DFT results

intermetallic Cd2LaRh [Cmcm] by DFT-r2SCAN -> d_max from Rh to its first coordination shell 3.154 Å